Calculated properties

Ce3Pb3Sn4 (Cmmm)
functional: DFT-r2SCAN
electrons per atom (filled shells, Ce 5d): 2.3
band centre from the Fermi level (filled shells, Ce 5d): -2.27 eV
electrons per atom (filled shells, Ce 4f): 1.2
band centre from the Fermi level (filled shells, Ce 4f): -0.39 eV
electrons per atom (filled shells, Pb 6s): 1.6
band centre from the Fermi level (filled shells, Pb 6s): -8.48 eV

Te₃Tl₂ (C2/c)
functional: r2SCAN+SOC
remark: The undoped crystal's own electrons and holes change the coefficient by 10 μV/K or more up to 10¹⁸ per cm³ at 600 K and up to 10¹⁹ at 900 K, and the second set's often at heavier doping and lower temperature too. Those values, of which some even have their sign reversed, hang on the gap, and on giving electrons and holes the same relaxation time. r2SCAN usually makes a gap too narrow. HSE06 gives these bands a gap of 0.68 eV
undoped conductivity over relaxation time (third, 300 K): 7.1e-05 ×10¹⁸ per Ω m s
undoped conductivity over relaxation time (third, 600 K): 0.037 ×10¹⁸ per Ω m s
undoped conductivity over relaxation time (third, 900 K): 0.43 ×10¹⁸ per Ω m s

Al₂Ga₂La (I4/mmm)
functional: DFT-r2SCAN
shear modulus: 36.9 GPa
Young's modulus: 95.6 GPa
Poisson ratio: 0.30
density: 5.44 g/cm³
hydrostatic bulk modulus: 78.0 GPa
universal anisotropy index: 0.27

Co₂Fe₀.₂₅V₀.₇₅Al (Fm3̄m), random-alloy phase
functional: DFT-r2SCAN
mean sizes of spin moments in atomic spheres (Co): 1.16 μB
mean sizes of spin moments in atomic spheres (Fe): 3.06 μB

YTaGe (I4/mmm)
functional: DFT-r2SCAN
elastic constant (C11): 157 GPa
elastic constant (C12): 125 GPa
elastic constant (C13): 53.6 GPa
elastic constant (C33): 192 GPa
elastic constant (C44): 71.2 GPa
elastic constant (C66): 118 GPa

FrMnSe₂ (C2/c)
functional: DFT-HSE06
theoretical least direct gap: 1.15 eV
theoretical band gap with spin-orbit coupling: 1.13 eV

TiTaO4 (P21/c)
functional: r2SCAN+U
shear modulus: 106 GPa
Young's modulus: 275 GPa
Poisson ratio: 0.30
density: 7.09 g/cm³
hydrostatic bulk modulus: 225 GPa
universal anisotropy index: 1.3

CRh₃Sm (Pm3̄m)
functional: PBEsol+SOC
theoretical band gap: 0.00 eV

Ba2Zn3Al4Si (P-4m2)
functional: DFT-r2SCAN
interband ε2 (0.5 eV): 79
interband ε2 (0.75 eV): 49
interband ε2 (1 eV): 28
interband ε2 (1.25 eV): 18
interband ε2 (1.5 eV): 18
interband ε2 (2 eV): 23

Ac₂Ba₂BrIO₄ (Amm2)
functional: DFT (LDA)
remark: doubtful: it includes the strain energy of another functional's geometry
energy of mixing from BaAcO2I and BaAcO2Br in the I4mm structure: 3.739 meV/atom

Au2CdSiTe4 (I-42m)
functional: PBE0
volume: 30.7 Å³ per atom

Na2V(SO4)F3 (P-1)
functional: r2SCAN+U
electron mass (along [01−1]): 13 m_e

largely disordered AuTl deposited on amorphous HfO₂, interfacial oxygen 7 nm⁻²
functional: r2SCAN with HSE06 band edges
remark: a learned potential made the glass; doubtful
hole barrier: 2.22 eV

2H-AlCuO₂, Cr substitutional on Cu
functional: r2SCAN with HSE06 band edges
zero phonon line (electron capture at charge +1): 2.05 eV
relaxation energy (electron capture at charge +1): 0.24 eV
mean phonon energy (electron capture at charge +1): 97 meV
lower bound on the Huang Rhys factor (electron capture at charge +1): 2.5
classical barrier to nonradiative capture (electron capture at charge +1): 3.36 eV
emission peak if radiative (electron capture at charge +1): 1.81 eV

Be₇HgS₅Se₃ (P3m1)
functional: WC
theoretical smallest direct gap: 1.097 eV

BeHfNiS₄ (R3̄m)
functional: r2SCAN+rVV10
volume: 18.6 Å³ per atom